Formula & Symmetry & System & Method & Remark & Top optical phonon [cm⁻¹] \\
\hline
RbPtH$_{2}$ & Cmcm & - & DFT (PBEsol) & without LO-TO splitting & 1619 \\
CuSiO$_{3}$ (copper(II) metasilicate) & Pmma & biaxial ε$_{∥}$ = +0.5%, (001) plane & rVV10 & not the ground state; without LO-TO splitting & 1020 \\
CsKIn2Pb2 & P4mm & +2.25% shear strain between [100] and [001] & hybrid DFT (HSE06) & without LO-TO splitting & 126 \\
SrCa$_{2}$F$_{6}$ & P$\bar{3}$1m & biaxial ε$_{∥}$ = -0.8%, (0001) plane & PET-OMat-S (machine-learned potential) & without LO-TO splitting & 381 \\
ordered Ta$_{1.5}$Nb$_{1.5}$Ir & Pmm2 & - & DFT (PBEsol) & without LO-TO splitting & 306 \\
Sc$_{2}$TiGe & Cmcm & - & DFT (PBEsol) & doubtful: it relaxed to a cell whose proportions differ from the given one's by over 8%; without LO-TO splitting & 283 \\
CoSnF$_{6}$ & R$\bar{3}$ & - & hybrid DFT (HSE06) & without LO-TO splitting & 629 \\
P$_{4}$Te$_{3}$ & R$\bar{3}$m & - & SevenNet-l3i5 (machine-learned potential) & doubtful: it relaxed to a cell whose proportions differ from the given one's by over 8%; without LO-TO splitting & 292 \\
SrSc$_{2}$(SeO$_{3}$)$_{4}$ & P$\bar{1}$ & - & r2SCANh & without LO-TO splitting & 901 \\
Zr$_{2}$Ni$_{2}$GaBi & I$\bar{4}$2d & - & DFT (r2SCAN) & without LO-TO splitting & 242 \\
MgLa3O & Pmmm & - & SevenNet-0 (machine-learned potential) & without LO-TO splitting & 260 \\
Ca$_{2}$MgPd$_{2}$ & Immm & - & DFT (r2SCAN) & without LO-TO splitting & 277 \\
MgY$_{2}$Rh$_{2}$ & Immm & external pressure of 6 GPa & DFT (r2SCAN) & without LO-TO splitting & 346 \\
Zn$_{7}$P$_{10}$ & Fdd2 & - & DFT (r2SCAN) & without LO-TO splitting & 496 \\
warwickite-type MgGaO(BO$_{3}$) & - & - & DFT (r2SCAN) & without LO-TO splitting & 1462 \\